{"compound": "trigonal arsenic selenide", "space_group": "P-3m1", "method": "HSE06", "computed bandgap in the monolayer limit [eV]": 1.16}
{"compound": "TlTaOBr4", "space_group": "C2", "method": "HSE06", "computed bandgap in the monolayer limit [eV]": 2.36}
{"compound": "AgVI4", "space_group": "C2/m", "method": "r²SCAN+U+rVV10", "computed bandgap in the monolayer limit [eV]": 0.00}
{"compound": "SrRe2O8", "space_group": "P-3m1", "method": "HSE06", "computed bandgap in the monolayer limit [eV]": 5.94}
{"compound": "NbS2", "space_group": "P63mc", "method": "r²SCAN+rVV10", "computed bandgap in the monolayer limit [eV]": 0.00}
{"compound": "hexagonal ZrSeS", "space_group": "P6₃mc", "method": "HSE06", "computed bandgap in the monolayer limit [eV]": 1.47}
{"compound": "orthorhombic CoMnO₄", "space_group": "Pmc2₁", "method": "r²SCAN+U+rVV10", "computed bandgap in the monolayer limit [eV]": 1.89, "computed smallest vertical gap between same-spin bands of the free-standing layer [eV]": 2.00}
{"compound": "hexagonal Sb₂Si₃O₉", "space_group": "P6₃/m", "method": "HSE06", "computed bandgap in the monolayer limit [eV]": 6.21}